Simulation summary

Calculations on Y<sub>2</sub>InSn (No. 38) with r2SCAN meta-GGA yield a unscreened plasma energy of free electrons of 3.37 eV, a least unscreened plasma energy over polarisations of 2.15 eV, a lowest plasmon of 12.86 eV, a sunlight absorbed by an opaque piece of 54 %, a daylight through a 10 nm film of 33 % and a width of hyperbolic range of 0.00 eV.